DFT results

compound	symmetry	system	method	remark	result
RbZr2(PO4)3	R-3c	interstitial O	r2SCAN with HSE06 band edges	-	unpaired electrons (charge +1) 1; unpaired electrons (charge 0) 0.00; unpaired electrons (charge -1) 1; unpaired electrons (charge -2) 0.00
WSrO4	#125	C_{O}	r2SCAN with HSE06 band edges	-	unpaired electrons (charge -2) 0.00
gudmundite (FeSbS)	-	P_{S}	r2SCAN with HSE06 band edges	-	unpaired electrons (charge 0) 1; unpaired electrons (charge -1) 0.00
SnMg4Se6	#9	Sn_{Mg}, site 4a at 0.13 0.1 0.79	r2SCAN+rVV10 with HSE06 band edges	further charges may be stable	unpaired electrons (charge +2) 0.00; unpaired electrons (charge +1) 1; unpaired electrons (charge 0) 0.00
Sr6CaZrB6O18	#148	Be_{B}	r2SCAN with HSE06 band edges	-	unpaired electrons (charge +1) 0.00; unpaired electrons (charge 0) 1; unpaired electrons (charge -1) 0.00
AgSnO(AsO4)	C2/c	Sn vacancy	r2SCAN with HSE06 band edges	-	unpaired electrons (charge -1) 1; unpaired electrons (charge -2) 0.00
NiMgLa2O6	#148	La_{Mg}	r2SCAN with HSE06 band edges	further charges may be stable	unpaired electrons (charge +1) 0.00; unpaired electrons (charge 0) 1
CaGeO3 wollastonite	-	Sb_{Ge}, site 2i at 0.23 0.11 0.32	r2SCAN with HSE06 band edges	-	unpaired electrons (charge +1) 0.00; unpaired electrons (charge 0) 1; unpaired electrons (charge -1) 0.00
In5RbS8	#12	V_{S}, site 4i at 0.33 0 0.02	r2SCAN with HSE06 band edges	-	unpaired electrons (charge +2) 0.00; unpaired electrons (charge +1) 1; unpaired electrons (charge 0) 0.00
Al2SrS4	#70	Eu_{Sr}, site 8a at 0.12 0.12 0.12	r2SCAN with HSE06 band edges	-	unpaired electrons (charge +1) 6; unpaired electrons (charge 0) 7
Rb2In2Te6O16	#2	H_{i}	r2SCAN with HSE06 band edges	-	unpaired electrons (charge +1) 0.00; unpaired electrons (charge 0) 1; unpaired electrons (charge -1) 0.00
Ti4Ba2O9F2	#12	H_{i}	r2SCAN with HSE06 band edges	further charges may be stable	unpaired electrons (charge +1) 0.00; unpaired electrons (charge 0) 1
MgAg2GeO4	#82	Ag_{Mg}	r2SCAN with HSE06 band edges	-	unpaired electrons (charge 0) 1; unpaired electrons (charge -1) 0.00
Pd3CaBa2O6	#69	N_{O}, site 16m at 0 0.12 0.19	r2SCAN with HSE06 band edges	-	unpaired electrons (charge 0) 1; unpaired electrons (charge -1) 0.00
Ca8AsP3I4	#166	Li_{Ca}, site 18h at 0.16 0.84 0.6	r2SCAN+rVV10 with HSE06 band edges	further charges may be stable	unpaired electrons (charge 0) 1; unpaired electrons (charge -1) 0.00
Na2SiO2(OH)2·4H2O	#2	V_{H}, site 2i at 0.28 0.92 0.44	r2SCAN+rVV10 with HSE06 band edges	-	unpaired electrons (charge +1) 0.00; unpaired electrons (charge 0) 1; unpaired electrons (charge -1) 0.00